Computed values

Crystal	Space group	Theory	Result
Sc2Ge5	Pmmn	DFT-r2SCAN	3d-projected electron count per Sc site in the occupied bands 2.0; DOS-weighted average of E − EF over occupied Sc 3d states -2.06 eV; 4s-projected electron count per Ge site in the occupied bands 1.4; DOS-weighted average of E − EF over occupied Ge 4s states -8.37 eV; 4p-projected electron count per Ge site in the occupied bands 2.7; DOS-weighted average of E − EF over occupied Ge 4p states -3.25 eV
Ag2CdSnTe4	I-42m	DFT-PBEsol	E_f -0.2 eV/atom